Simulation summary

Within r2SCAN, monoclinic Ag5Ga4Sn [C2/m] is found to have an interband part of Im ε(ω) at a photon energy of 0.5 eV of 176, an interband part of Im ε(ω) at a photon energy of 0.75 eV of 123, an interband part of Im ε(ω) at a photon energy of 1 eV of 78, an interband part of Im ε(ω) at a photon energy of 1.25 eV of 52, an interband part of Im ε(ω) at a photon energy of 1.5 eV of 36 and an interband part of Im ε(ω) at a photon energy of 2 eV of 17.
orthorhombic Ta2PdPt [Cmmm] was studied in r2SCAN, where its Fermi-level density of states g(EF) in the presence of SOC equals 0.63 per eV per atom.
Within r2SCAN, hexagonal SrPt [P63/mmc] is found to have a NN Pt–Pt separation of 2.71 Å and a dNN(Sr–Pt) of 3.11 Å.
Within r2SCAN+rVV10, triclinic C18H18CoN4O6 [P-1] is found to have a depth of the other spin channel's band edge below the valence band maximum of 0.34 eV and an E_CBM(opposite spin) − E_CBM of 0.15 eV.
rhombohedral ZrP2Se6 [R3] was studied in r2SCAN+rVV10 and r2SCAN, where its Fröhlich polaron constant α of conduction electrons equals 0.849, its binding energy of the electron polaron equals 26 meV and its average energy of the polar longitudinal-optic modes equals 31 meV.
tetragonal CaBeGe2As4 [I-4] was studied in B3LYP, where its formation energy equals -0.3 eV per atom.
cubic Rb2YbCuCl6 [Fm-3m] was studied in HSE06, where its calculated minimum vertical gap between the valence and conduction bands equals 1.28 eV.
Cd4Zn2SeS3Te2 [C2] was studied in PBEsol, where its minimum optical phonon frequency ω_min at the Γ point (imaginary modes negative) equals 35.52 cm-1.
tetragonal Ba4As2O [I4mm] was studied in r2SCAN+rVV10, where its elastic shear modulus equals 20.5 GPa, its Young's modulus equals 53.0 GPa, its Poisson ratio equals 0.29, its crystal density equals 5.22 g/cm³, its bulk modulus of elasticity equals 42.0 GPa and its elastic anisotropy (universal index) equals 0.13.
Within r2SCAN, L10 VIr is found to have a d ln M/d ln V of 5.53 and a bulk modulus of elasticity of 275 GPa.
Ga2Si2O7 [P21/c] was studied in DD-r2SCANH with spin-orbit coupling, where its minimum direct energy gap less the fundamental gap with the dielectric-dependent hybrid DD-r²SCANH equals 0.04 eV.
tetragonal MnGa2S4 [I-4] was studied in M05-2X, where its magnetic moment per atom equals 0.7 Bohr magnetons per atom.
orthorhombic AuZrTe2 [Amm2] was studied in r2SCAN+rVV10, where its 5p-projected electron count per Te site in the occupied bands equals 4.4 and its centroid of the occupied Te 5p PDOS (EF = 0) equals -3.84 eV.
monoclinic C7H7FN2S [P21/c] was studied in HSE06, where its calculated band-gap energy equals 4.5 eV.
Hf-site Al (Al_Hf) in triclinic Na2HfSi2O7 [P-1] was studied in r2SCAN with HSE06 band edges (remark: further charges may be stable), where its zero-phonon line (ZPL) for electron capture at q = 0 equals 4.44 eV, its Franck–Condon shift for electron capture at charge 0 equals 1.61 eV, its mean phonon energy of the q → q − 1 electron-capture transition with q = 0 equals 78 meV, its S (Huang–Rhys, lower bound) for e⁻ capture at q = 0 equals 20.7, its configuration-coordinate crossing-point barrier for electron capture by the 0 charge state equals 1.25 eV and its PL peak position for radiative electron capture by the 0 charge state equals 2.84 eV.
Within r2SCANh, triclinic Mg46N31H3 [P1] is found to have a magnetic moment per atom of 0.0 Bohr magnetons per atom.
Within r2SCAN+rVV10, triclinic PdSBr2 [P-1] is found to have a volume per atom of 25 Å3/atom.
trigonal ThP2O6F2 [P-3m1] was studied in HSE06, where its calculated 1L band gap equals 7.41 eV.
rhombohedral CaLa2Mg9 [R-3m] was studied in r2SCAN, where its absolute value of eQV_zz/h at the lanthanum nucleus equals 28.0 MHz and its max. NQR freq. (La) equals 6.00 MHz.
Within r2SCAN+rVV10 shifted to the HSE06 gap, monoclinic K3Bi2PuTe6 [C2/m] is found to have a refractive index n for 589 nm light polarised normal to (001) of 2.72, a refractive index for 589 nm light polarised parallel to the b-axis of 3.07 and a n (E ∥ a, λ = 589 nm) of 3.09.
trigonal CsLiZnO2 [P3m1] was studied in r2SCAN, where its me* equals 0.34 m_0.
Within r2SCAN+rVV10, triclinic C16H20N10O4S2Zn [P-1] is found to have a hole eff. mass (11° from [110]) of 5.5 m_0, a hole eff. mass (21° from [1−10]) of 11 m_0 and a valence-band hole effective mass at an angle of 19° to the reciprocal axis c* of 17 m_0.
Within r2SCAN, the tetragonal Ag2BeSiS4 (101) surface [I-4] is found to have a surface formation energy of 0.5 J/m2.
Within r2SCAN+U+rVV10, monoclinic LiTlMnCl4 [P21/m] is found to have a calculated minimum vertical gap between the valence and conduction bands of 4.38 eV and a calculated SOC-corrected band gap of 4.01 eV.
Within r2SCAN, cubic CaGeF6 [Fm-3m] is found to have an elastic shear modulus of 27.2 GPa, a Young's modulus of 71.7 GPa, a Poisson ratio of 0.32, a crystal density of 2.85 g/cm³, a bulk modulus of elasticity of 66.2 GPa and an elastic anisotropy (universal index) of 6.9.
N-type conduction in monoclinic C6H4BrCu2N5 [Cc] was studied in HSE06+SOC (remark: The electrons are so heavy that they may hop rather than move in bands, which the calculation assumes), where its S at carrier concentration 1e+18 cm⁻³ and T = 900 K equals -779 μV/K, its S at carrier concentration 1e+19 cm⁻³ and T = 900 K equals -581 μV/K, its S at carrier concentration 1e+20 cm⁻³ and T = 900 K equals -382 μV/K and its S at carrier concentration 1e+21 cm⁻³ and T = 900 K equals -179 μV/K.
trigonal TiPt2Se4Te2 [P-3m1] (+2% strain along the [11-20] axis, no transverse cell relaxation) was studied in PBEsol, where its electronic density of states near the Fermi level (within about 0.2 eV) equals 0.369 states/eV per atom, its spin polarization near the Fermi level equals 50.50 % and its max. atomic spin moment ms equals 0.354 μ_B.
tetragonal Ag2BeSiTe4 [I-4] was studied in HSE06+SOC, where its Sa (undoped, 900 K) equals -58 μV/K and its thermoelectric power of the undoped crystal parallel to the c axis at 900 K equals 148 μV/K.
Within PBEsol, orthorhombic Fe2CoPt2Ni3 [Pmmm] is found to have a lattice constant a of 3.602 Å, a unit cell dimension b of 3.665 Å, a c-axis length of 7.232 Å, a crystal density of 12.82 g/cm³, a mean nearest-neighbour (NN) spacing of 2.549 Å and a min. Pt–1NN distance of 2.550 Å.
Within r2SCAN, CaHfCu4Al2 [P-6m2] is found to have a density of states at the Fermi energy of 0.43 per eV per atom.
monoclinic UV2Se6 [C2/m] was studied in r2SCAN+rVV10, where its electric field gradient Vzz at V equals 0.42 ×10²¹ V/m², its electric field gradient asymmetry η at the vanadium nucleus equals 0.61, its absolute value of eQV_zz/h at the vanadium nucleus equals 0.522 MHz and its max. NQR freq. (V) equals 0.108 MHz.
rhombohedral SrMgC2O6 [R-3] (biaxial ε∥ = -2%, (0001) plane) was studied in HSE06+BSE, where its binding energy of the first direct exciton equals 3.231 eV, its first bright exciton energy EX equals 5.679 eV and its BSE refractive index at 589 nm equals 1.704.